ZrPd₂Ga in P6₃/mmc, No. 194 by r2SCAN+D3(BJ)-ATM → unit-cell volume 135.3 Å³, number of atoms in the cell 8